When C14H10ClN3Pt (C2/c) is calculated with r2SCAN+rVV10, the cell volume (Z = 4) is 1208 Å³. We ran r2SCAN meta-GGA on ZrNbNi2Ge4 (P4mm) and found that its cell volume is 123.9 Å³ and its number of atoms in the cell is 8. We ran r2SCAN+D3(BJ) on C3H12AlN (R3m) and found that its cell volume (hexagonal axes, 51 atoms) is 461.0 Å³. We ran r2SCAN meta-GGA on Mg2NiGa (Fm-3m) and found that its cell volume (Z = 4) is 250.7 Å³. When Ti3Fe (Fm-3m) is calculated with r2SCAN meta-GGA, the cell volume (16 atoms) is 248.0 Å³ and the volume per atom is 15.50 Å³. When Sn4Hg2Se2STe3 (Pm) is calculated with r2SCAN meta-GGA, the cell volume is 369.1 Å³ and the number of formula units Z is 1. When SrTiO3 (STO) (R3m) is calculated with DFT (PBEsol), the cell volume (hexagonal axes) is 177.1 Å³ and the number of formula units Z is 3. When Ga2Al4P2SbAs3 (P1) is calculated with DFT (PBEsol), the cell volume is 274.0 Å³ and the number of formula units Z is 1. We ran DFT (PBE) on Nb2AsP (Cm) and found that its cell volume (16 atoms) is 269.3 Å³. We ran vdW-DF2 on Ru3RhCo2Al6 (Cmmm) and found that its cell volume (24 atoms) is 332.1 Å³. When CaBe5 (P6/mmm) is calculated with DFT (PBEsol), the cell volume is 69.54 Å³, the number of formula units Z is 1 and the volume per atom is 11.59 Å³. When WTa3S7Te (Pm) is calculated with r2SCAN+rVV10, the cell volume is 244.3 Å³ and the number of formula units Z is 1.